## rhombohedral Ga₆In₈Sn (space group #148)
r2SCAN results
E_coh: 2.56 eV/atom
DOS at E_F: 0.45 per eV per atom
bare Sommerfeld coefficient: 15.9 mJ/(mol K²)
theoretical density: 6.75 g/cm3
energy of formation including the spin-orbit interaction: 0.073 eV/atom

## orthorhombic NpSi (space group #63)
r2SCAN results
E_coh: 5.11 eV/atom
DOS at E_F: 0.70 per eV per atom
bare Sommerfeld coefficient: 3.32 mJ/(mol K²)
theoretical density: 9.80 g/cm3
energy of formation including the spin-orbit interaction: -0.555 eV/atom

## Ti2NbMn3 (space group P4/mmm)
r2SCAN results
E_coh: 4.33 eV/atom
DOS at E_F: 0.64 per eV per atom
bare Sommerfeld coefficient: 9.12 mJ/(mol K²)
theoretical density: 7.01 g/cm3

## tetragonal HfMg₄Pt₅ (space group #123)
r2SCAN results
E_coh: 5.09 eV/atom
DOS at E_F: 0.39 per eV per atom
bare Sommerfeld coefficient: 9.1 mJ/(mol K²)
theoretical density: 12.88 g/cm3
energy of formation including the spin-orbit interaction: -0.897 eV/atom